First-principles data

| Formula | Space group | Case | Theory | Result |
|---|---|---|---|---|
| Pb0.489Ca0.511Se | Fm-3m, cubic | statistically disordered mixed crystal | r²SCAN+rVV10 | mean nearest-neighbor Pb–Se bond distance 3.06 Å; mean nearest-neighbor Ca–Se bond distance 2.98 Å |
| CaSrO (Ca fraction 0.631) | Fm-3m, cubic | statistically disordered mixed crystal | r2SCAN meta-GGA | mean nearest-neighbor Ca–O bond distance 2.44 Å; mean nearest-neighbor Sr–O bond distance 2.52 Å |
| Co2MnGe0.5Ga0.5 | Fm-3m, cubic | statistically disordered mixed crystal | r2SCAN meta-GGA | mean nearest-neighbor Co–Ge bond distance 2.45 Å; mean nearest-neighbor Co–Ga bond distance 2.47 Å |
| YV0.25Fe0.75O3 | Pnma | random alloy | r²SCAN+U | mean nearest-neighbor V–O bond distance 2.01 Å; mean nearest-neighbor Fe–O bond distance 2.02 Å |
| Mo0.744W0.256S2 | R3m, rhombohedral | statistically disordered mixed crystal | r²SCAN+rVV10 | mean nearest-neighbor Mo–S bond distance 2.41 Å; mean nearest-neighbor W–S bond distance 2.40 Å |
| Pb0.255Sr0.745S | Fm-3m, cubic | statistically disordered mixed crystal | r²SCAN+rVV10 | mean nearest-neighbor Pb–S bond distance 3.01 Å; mean nearest-neighbor Sr–S bond distance 3.00 Å |
| BaIr0.25Rh0.75In2 | Cmcm, orthorhombic | statistically disordered mixed crystal | r2SCAN meta-GGA | mean nearest-neighbor Ba–Ir bond distance 3.10 Å; mean nearest-neighbor Ba–Rh bond distance 3.06 Å; mean nearest-neighbor Ir–In bond distance 2.80 Å; mean nearest-neighbor Rh–In bond distance 2.80 Å |
| (Ga0.9585Co0.0415)2O3 | C2/m, monoclinic | statistically disordered mixed crystal | r2SCAN meta-GGA | mean nearest-neighbor Ga–O bond distance 1.93 Å; mean nearest-neighbor Co–O bond distance 1.94 Å |
| SrNb0.75Ti0.25O3 | Pm-3m | random alloy | r2SCAN meta-GGA | mean nearest-neighbor Nb–O bond distance 2.02 Å; mean nearest-neighbor Ti–O bond distance 1.99 Å |
| Hf0.75Mn0.25B2 | P6/mmm | random alloy | r2SCAN meta-GGA | mean nearest-neighbor Hf–B bond distance 2.49 Å; mean nearest-neighbor Mn–B bond distance 2.47 Å |
| Ti0.75Ir0.25O2 | Pbca, orthorhombic | statistically disordered mixed crystal | r2SCAN meta-GGA | mean nearest-neighbor Ti–O bond distance 1.97 Å; mean nearest-neighbor Ir–O bond distance 1.99 Å |